DFT results

With DFT-HSE06, we obtain for a V_Hf-Si_Hf pair in monoclinic HfO2 [P21/c] (remark: Si_Hf–v_Hf can rearrange into a lower defect) a defect magnetic moment μ in the q = -3 state of 1 μ_B.